DFT results

MS2 gives RuCo2 [Amm2] (remark: doubtful: the cell isn't fully relaxed; another spin order may be lower) a magnetic moment of 3.47 μB per formula unit.
r2SCAN+rVV10 predicts that Ni3Fe [Pmmm] has a magnetic moment of 5.03 μB per formula unit.
r2SCAN gives InNbO3 [Pm-3m] a magnetic moment of 0.00 μB per formula unit.
rev-vdW-DF2 predicts that BeS [P6_3mc] has a magnetic moment of 0.00 μB per formula unit.
PBE gives VNbO4 [Cmmm] (remark: other calculations of this phase find no net moment) a magnetic moment of 1.81 μB per formula unit.
r2SCAN+rVV10 gives W3MoS8 [P-6m2] a magnetic moment of 0.00 μB per formula unit.
r2SCAN+rVV10 gives CdSe [Cmcm] a magnetic moment of 0.00 μB per formula unit.
r2SCAN predicts that Na3Sc2TcO6 [C2/m] has a magnetic moment of 0.00 μB per formula unit.
r2SCAN predicts that Mg14SnBi [P-6m2] has a magnetic moment of 0.00 μB per formula unit.
HSEsol predicts that Rb2TiTeS2 [C2/m] has a magnetic moment of 0.00 μB per formula unit.
r2SCAN gives La7Rh2Te2 [Cm] a magnetic moment of 0.24 μB per formula unit.
r2SCAN gives NaLaNb2O7 [I-4m2] a magnetic moment of 0.00 μB per formula unit.
r2SCAN predicts that V7MnGa4N4 [P63mc] has a magnetic moment of 2.63 μB per formula unit.
r2SCAN predicts that Cr8O21 [P-1] has a magnetic moment of 0.00 μB per formula unit.
r2SCAN+U predicts that RbFeF3 [Cmmm] has a magnetic moment of 0.00 μB per formula unit.
r2SCAN gives Cs2P2S6 [Immm] a magnetic moment of 0.00 μB per formula unit.
r2SCAN predicts that YCo3Cu2 [P6/mmm] has a magnetic moment of 0.00 μB per formula unit.
r2SCAN predicts that Y3RuGe2 [Pnma] has a magnetic moment of 0.00 μB per formula unit.
r2SCAN predicts that Hf2Zr2Mo3Mn5 [R-3m] has a magnetic moment of 0.00 μB per formula unit.
r2SCAN+rVV10 gives Cu2ZnI4 [P-42m] a magnetic moment of 0.00 μB per formula unit.
HSE06 gives Sc(CN2)F [C2/m] a magnetic moment of 0.00 μB per formula unit.
r2SCAN predicts that Pd4Cu5Sb [P-1] has a magnetic moment of 0.00 μB per formula unit.
N12 predicts that Ti4Ag3Au3 [Cmmm] has a magnetic moment of 0.44 μB per formula unit.
r2SCAN+rVV10 gives BaMgS2 [Cmc2_1] a magnetic moment of 0.00 μB per formula unit.